DFT results

Formula & Space group & Functional & Remark & Result \\
\hline
ZnPt2La2 & P4/mbm & DFT-r2SCAN & - & ħω_p 3.89 eV; rms Fermi velocity ⟨v_F²⟩^(1/2) 4.58 ×10⁵ m/s; product of resistivity and mean free path 15.7 ×10⁻¹⁶ Ω m²; minimum plasma frequency 3.81 eV; Drude plasma energy (maximum over directions) 4.06 eV; product of resistivity and electron mean free path along the most favourable axis 13.4 ×10⁻¹⁶ Ω m² \\
SnCu4Mn & F-43m & DFT-r2SCAN & metallic, and in good metals electrons carry most of the heat & electronic contribution to the thermal conductivity (WF law, PBEsol, 300 K) 41 W/m-K; Pugh's ratio B/G 2.00; speed of longitudinal sound waves 4.96 km s⁻¹; transverse wave speed cT 2.71 km s⁻¹; Debye sound velocity vD 3.03 km s⁻¹; Debye temperature (ΘD) 375 K; κph,min 1.0 W/m-K \\
Cu2InScO4 & P2/m & DFT-HSE06 & - & computed bandgap energy 2.71 eV \\
Ni13Zn3O16 & Im-3m & r2SCAN+U & - & ν (strongest IR line) 370 cm^-1; IR intensity of the strongest mode 17082 km/mol per formula unit; ΣI_IR/V (all modes) 61.57 km/mol per Å³; strongest IR peak intensity normalized to the sum of all IR intensities 94 %; highest zone-centre vibrational wavenumber excluding the longitudinal-optical (LO) shift 530 cm^-1 \\
ZnCu2SiS2Te2 & C2 & DFT-HSE06 & - & length of lattice vector a 12.48 Å; cell parameter along the b axis 5.627 Å; cell length c 5.600 Å; ρ 5.038 g/cc; mean distance to the closest neighbouring atom 2.325 Å; lattice angle β of the conventional cell 115.2 degrees \\
Co2HoB2 & I4/mmm & DFT-r2SCAN & - & ħω_p 4.47 eV; rms Fermi velocity ⟨v_F²⟩^(1/2) 5.60 ×10⁵ m/s; product of resistivity and mean free path 14.1 ×10⁻¹⁶ Ω m²; minimum plasma frequency 3.99 eV; Drude plasma energy (maximum over directions) 5.31 eV; product of resistivity and electron mean free path along the most favourable axis 9.74 ×10⁻¹⁶ Ω m² \\
kesterite copper zinc silicon sulfide & I-4 & DFT-r2SCAN & - & net magnetization 0.00 μ_B/atom \\
CoIrRuW & Pmmm & DFT-HSE06 & - & ΔHf 0.00 eV per atom \\
Mg3RhIr2Ga3 & P-62m & DFT-r2SCAN & - & volume 15.5 Å³/atom \\
HfMoCo5ZnGa2 & C2/m & DFT-r2SCAN & - & volume 12.8 Å³/atom \\
Al2RaSi2O8 & P-3 & DFT-r2SCAN & - & E above hull 0.0 meV/atom; crystal binding energy relative to isolated atoms 6.39 eV per atom; ρ 3.94 g/cc; ΔHf (incl. SOC) -3.260 eV per atom \\
Ba4P3 & Pbam & r2SCAN+rVV10 shifted to the HSE06 gap & - & na(589 nm) 3.44; refractive index nb at 589 nm 3.37; real part of the refractive index for E ∥ c at 589 nm 3.61 \\